Calculated properties

When Sr₄Mg₄Co₃Sn(PO₄)₈ (P1) is calculated with a learned potential, harmonic, at constant volume, without any electrons' part, on a structure that the potential relaxed and DFT didn't, the harmonic phonon heat capacity at 298 K calculated with a machine-learned potential is 879 J/(mol K).

We ran PET-MAD, harmonic, at constant volume, on a structure that the potential relaxed and DFT didn't on ScRu3Ge (Pnma) and found that its harmonic phonon heat capacity at 298 K calculated with a machine-learned potential is 116.5 J/(mol K).